Computed values

When NH4LiBeF4 [Pna21] is calculated with r²SCAN, the highest polar longitudinal frequency is 3462 cm-1.